Calculations on La$_3$GaSe$_6$ [Cmc2$_1$, orthorhombic] with r2SCAN with independent particles and HSE06's gap, at 589 nm yield a birefringence at 589 nm (if below the direct band gap) of 0.078 and a real part of the refractive index at 589 nm (provided the direct gap exceeds the photon energy) of 2.77.
Calculations on TaNi$_4$Ga [C2/m, monoclinic] with r2SCAN meta-GGA yield a stiffness coefficient c$_{46}$ of -29.1 GPa.
Calculations on In$_2$GaAlSbP$_3$ [P1, triclinic] with r2SCAN meta-GGA yield a density ρ of 4.511 g/cc, an avg. NN distance r$_{NN}$ of 2.454 Å, a lattice parameter a of 5.856 Å, a b-axis length of 5.862 Å, a c-axis lattice parameter of 7.101 Å and a mean P–neighbor distance (4 nearest neighbors) of 2.484 Å.
With r2SCAN meta-GGA, we obtain for La$_2$Ta$_2$O$_5$Se$_2$ [I4/mmm, tetragonal] an on-site magnetic moment m_Ta of 0.19 Bohr magnetons.
With r2SCAN+rVV10, we obtain for W$_2$MoTe$_6$ [P$\bar{6}$m2, hexagonal] an electron effective mass m* of 0.71 m_0.
Calculations on Lu$_2$ZrO$_5$ [Cmcm, orthorhombic] with r2SCAN shifted to the HSE06 gap yield an a-axis refractive index at 589 nm of 1.89, a n (E ∥ b, λ = 589 nm) of 1.93 and a n$_c$(589 nm) of 1.93.
Calculations on the (0001) surface of Ti6Mo2Ge [R-3] with r2SCAN meta-GGA yield an E$_{vac}$ − E$_F$ of 3.43 eV.
Calculations on SmYbSe$_3$ [Cmcm, orthorhombic] with HSE06 hybrid DFT (remark: 4f levels left out) yield a theoretical min. direct gap of 1.12 eV.
With r2SCAN shifted to the HSE06 gap, we obtain for Lu3TaO7 [Cmcm] an a-axis refractive index at 589 nm of 2.09, a n (E ∥ b, λ = 589 nm) of 2.10 and a n$_c$(589 nm) of 2.06.
Calculations on PuHBr$_2$ [R3m, rhombohedral] with r2SCAN+rVV10 yield an electron effective mass m* of 39.00 m_0.
With r2SCAN+rVV10, we obtain for Na$_2$Tl$_2$P$_2$S$_6$ [C2/m, monoclinic] a band gap pressure coefficient of -45.3 meV/GPa, a theoretical change in band gap per unit volumetric strain of 1.10 eV, a theoretical hydrostatic deformation potential of the lowest direct gap (dE/d ln V) of -1.47 eV and a K of 24.3 GPa.
With AMSET (on r2SCAN's bands), we obtain for CaB2C2 [I4/mcm] a photodiode electron mobility μ$_n$ of 216.0 cm² V⁻¹ s⁻¹ and a μ$_h$ (photodiode) of 225.6 cm² V⁻¹ s⁻¹.
Calculations on PbMg4Te3Se2 [C2/m] with PET-OMAD-S (machine-learned potential) yield a θ$_D$^el of 266.0 K.
With HSE06 hybrid DFT, we obtain for Li$_3$PaSe$_4$ [P2/c, monoclinic] a theoretical min. direct gap of 2.30 eV, a theoretical band gap including spin-orbit coupling of 2.11 eV and a theoretical min. direct gap (incl. SOC) of 2.14 eV.
Calculations on Cs$_3$Ac$_3$ThSe$_8$ [R$\bar{3}$m, rhombohedral] with r2SCAN+rVV10 yield an E_above_hull of 33 meV per atom, an atomisation energy per atom of 4.86 eV/atom, a density ρ of 5.40 g/cc and a formation energy per atom including spin-orbit coupling of -2.070 eV/atom.
Calculations on La$_2$Cu$_2$Ga [Immm, orthorhombic] with DFT (PBEsol) yield a ρ(300 K) of 114.7 μΩ-cm.